## TlSb3S5 (P2_1/c, #14)
r2SCAN+rVV10 results
VB1–VB2 splitting: 0.00 eV